First-principles data

| formula | space group | theory | result |
|---|---|---|---|
| Al<sub>3</sub>Y<sub>3</sub>AgCuZn | P-6, No. 174 | r2SCAN meta-GGA | unit cell volume (Z = 1) 181.1 Å³ |
| Co<sub>3</sub>GaAl<sub>2</sub> | P4/mmm, No. 123 | r²SCAN-L | unit cell volume (Z = 1) 68.45 Å³; volume per atom 11.41 Å³ |
| LaRh<sub>2</sub>AsP | I4mm, No. 107 | DFT-LDA | unit cell volume 174.1 Å³; number of atoms in the cell 10; volume per atom 17.41 Å³ |
| BaLaTi<sub>2</sub>N<sub>5</sub> | P4/mmm, No. 123 | r2SCAN meta-GGA | unit cell volume 128.7 Å³; number of formula units Z 1; volume per atom 14.30 Å³ |
| Cu<sub>2</sub>ReCo<sub>3</sub>Si<sub>3</sub> | Amm2, No. 38 | r2SCAN meta-GGA | unit cell volume (18 atoms) 205.3 Å³ |
| Hf<sub>2</sub>FePdP<sub>2</sub> | P-4m2, No. 115 | PET-OMat-S (machine-learned potential) | unit cell volume 100.2 Å³; number of formula units Z 1 |
| La<sub>2</sub>GaO<sub>2</sub> | I4/mmm, No. 139 | DFT-LDA | unit cell volume (Z = 2) 209.6 Å³ |
| IrAgGa<sub>4</sub> | Cmmm, No. 65 | r2SCAN meta-GGA | unit cell volume 210.0 Å³; number of atoms in the cell 12 |
| Nb<sub>4</sub>V<sub>2</sub>B<sub>6</sub>C<sub>3</sub> | C2/m, No. 12 | r2SCAN meta-GGA | unit cell volume 286.5 Å³; number of formula units Z 2 |
| MgSnAsSb | R3m, No. 160 | DFT-LDA | unit cell volume (hexagonal axes, Z = 3) 359.7 Å³ |
| Mg8S6TeSe | Pm | PBE+D3 | unit cell volume 392.3 Å³; number of formula units Z 1; volume per atom 24.52 Å³ |
| Rb<sub>2</sub>CaH<sub>4</sub> | I4/mmm, No. 139 | GGA-PBE | unit cell volume (Z = 2) 302.1 Å³ |
| Cu<sub>5</sub>Sn | R32, No. 155 | GGA-PBEsol | unit cell volume (hexagonal axes, 18 atoms) 233.2 Å³; volume per atom 12.95 Å³ |
| V<sub>2</sub>Ir<sub>3</sub>Si | P4/mmm, No. 123 | SevenNet-l3i5 (machine-learned potential) | unit cell volume 82.71 Å³; number of formula units Z 1 |
| Tl<sub>2</sub>Ra<sub>2</sub>O<sub>5</sub> | Ima2, No. 46 | r2SCAN meta-GGA | unit cell volume 684.7 Å³; number of atoms in the cell 36 |
| La<sub>2</sub>TiNbGe<sub>2</sub> | P-4m2, No. 115 | HISS | unit cell volume (Z = 1) 144.3 Å³ |
| SrCoO<sub>3</sub> | I4/mmm, No. 139 | r2SCAN meta-GGA | unit cell volume 225.2 Å³; number of formula units Z 4 |
| MoPt<sub>2</sub>Co | P4/mmm, No. 123 | DFT-LDA | unit cell volume (4 atoms) 54.51 Å³ |
| SrPbHfTiO6 | I-4 | MACE-MPA-0 (machine-learned potential) | unit cell volume 264.9 Å³; number of formula units Z 2; volume per atom 13.24 Å³ |
| ZrW<sub>2</sub>Se<sub>8</sub> | P-3m1, No. 164 | GFN1-xTB (tight binding) | unit cell volume (Z = 1) 301.5 Å³ |
| Sc<sub>3</sub>In<sub>3</sub>SnGe<sub>2</sub>Al<sub>3</sub> | P-1, No. 2 | GGA-PBEsol | unit cell volume (Z = 1) 234.3 Å³; volume per atom 19.53 Å³ |
| V<sub>2</sub>PdPt<sub>5</sub> | Pbam, No. 55 | r2SCAN meta-GGA | unit cell volume 236.2 Å³; number of atoms in the cell 16 |
| Cu<sub>2</sub>CoSiO<sub>5</sub> | C2/m, No. 12 | r²SCAN+U | unit cell volume 411.1 Å³; number of formula units Z 4; volume per atom 11.42 Å³ |
| Sn<sub>3</sub>PbSe<sub>2</sub>Te<sub>2</sub> | Fmm2, No. 42 | PET-OMat-S (machine-learned potential) | unit cell volume (Z = 4) 1020 Å³; volume per atom 31.88 Å³ |
| MgCd<sub>3</sub>S<sub>2</sub>Se<sub>2</sub> | Pm, No. 6 | SCAN+rVV10 | unit cell volume 207.7 Å³; number of formula units Z 1; volume per atom 25.96 Å³ |
| RuAsTe | P2<sub>1</sub>/c, No. 14 | HSE06 hybrid DFT | unit cell volume 233.6 Å³; number of atoms in the cell 12; volume per atom 19.47 Å³ |
| Ag2MgGeS4 | I-4 | r2SCAN meta-GGA | unit cell volume 357.4 Å³; number of formula units Z 2 |
| alpha-MnSO<sub>4</sub> | - | GGA-PBE | unit cell volume (Z = 4) 304.0 Å³; volume per atom 12.67 Å³ |
| Cd2SbSe2I3 | R3m | r2SCAN meta-GGA | unit cell volume (hexagonal axes) 790.3 Å³; number of atoms in the cell 24; volume per atom 32.93 Å³ |
| LiCrO2 | Fd-3m | r²SCAN+U | unit cell volume 556.8 Å³; number of atoms in the cell 64 |
| TiClF<sub>2</sub> | Cm, No. 8 | r²SCAN+U | unit cell volume (8 atoms) 138.0 Å³; volume per atom 17.25 Å³ |
| InGa<sub>2</sub>N<sub>3</sub> | P6<sub>3</sub>mc, No. 186 | GGA-PBE | unit cell volume 158.0 Å³; number of atoms in the cell 12 |